Calculated properties

crystal	space group	case	theory	remark	result
rutile TiO2	P42/mnm	B on Ti's site	r2SCAN with HSE06 band edges	further charges may be stable	(3+/−) level relative to the valence band maximum 0.75 eV; (3+/−) level's depth below the conduction band minimum 2.63 eV
CH7F5N6O2S	P-1	at 3 GPa	RS-DDH	-	calculated Eg^dir 6.685 eV
Rb2SrCr2O8	R-3m	-	r²SCAN	-	formation energy -2.34 eV atom⁻¹
SrRuO3(101) [Pnma]/La2Sn2O7(100) [Fd-3m]	-	-	r2SCAN+rVV10 with HSE06 band edges	this method failed a lab check: a barrier's change between two metals on one substrate	ΦBn 1.66 eV; ΦBp 2.78 eV
Ni2Pd2Si	Cmm2	2 + 2 superlattice	r²SCAN	-	volume 13.4 A^3/atom
Rb2MoO3(SeO3)	Pnma	-	r²SCAN	-	a-axis hole mass mh,a 11 m_0; hole effective mass along [010] 24 m_0
Sn4GeTe4Se	R3m	-	HSE06 + spin-orbit coupling	-	intrinsic σ/τ at 300 K 0.070 ×10¹⁸ per Ω m s; intrinsic σ/τ at 600 K 0.84 ×10¹⁸ per Ω m s; intrinsic σ/τ at 900 K 2.7 ×10¹⁸ per Ω m s
MoNi12Sn3	P4/mmm	-	r²SCAN	-	DOS at EF with SOC 0.60 per eV per atom
Mn6GaSnC2	P4/mmm	-	r²SCAN	-	shear modulus 65.0 GPa; E-modulus 161 GPa; Poisson's ratio ν 0.24; calculated density 6.74 g/cm3; incompressibility K 104 GPa; universal anisotropy index (5G_V/GR + KV/KR − 6) 0.53
ScHfRhPt	F-43m	-	r²SCAN	-	ħω_p 6.58 eV; RMS Fermi velocity 6.58 ×10⁵ m/s; ρ0 × λ 7.69 ×10⁻¹⁶ Ω m²
Co3Ni4	I4/mmm	(001)-oriented surface, Ni-terminated, with Co and Co beneath and, on the other side, Ni-terminated, with Co and Ni beneath	r²SCAN	-	surface energy averaged over both terminations 2.51 J m⁻²; average isotropic surface stress (positive = tensile) 1.5 N/m
Sr6As2NS	P2_1/c	-	r2SCAN+rVV10	-	formation energy -1.33 eV atom⁻¹
Ca2ZnO3	P-3m1	-	r²SCAN	-	calculated density 4.38 g/cm3; energy above the convex hull of competing phases 78 meV/atom; cohesive energy (E_coh) 4.96 eV atom⁻¹
TiTa2Rh3	Cmmm	-	r²SCAN	-	Ti spin moment magnitude (with SOC) 0.15 μ_B; spin contribution to the total magnetic moment with SOC 0.29 μB per formula unit
ZnSc2S4	Pnma	-	r2SCAN shifted to the HSE06 gap	-	calculated E_onset − Eg 0.39 eV; direct absorption onset at α = 10 μm⁻¹ 3.35 eV; α_dir(589 nm) 0.00 per μm; maximum theoretical PV efficiency for a 0.5-micrometer-thick absorber (direct absorption only) 4.5 %
Ta4CN3	Pm-3m	inner-shell 1s electrons of N atoms	HSE	-	binding energy relative to the Fermi level 398.01 eV